Calculated properties

Li2PtSn (space group F-43m) by DFT-PBE => net moment 0.00 μB per formula unit